First-principles data

Calculations on Cr2B in Fddd with r²SCAN yield a bulk modulus of 125 GPa.
Calculations on TlCdLa in P6_3/mmc with r²SCAN yield a bulk modulus of 51 GPa.